First-principles data

Ba₂Cu₃AgO₄ (C2/m, monoclinic) by PBEsol => energy relative to the composition-weighted average of BaAg₂O₂ and BaCu₂O₂ in their I41/amd forms -3.435 meV atom⁻¹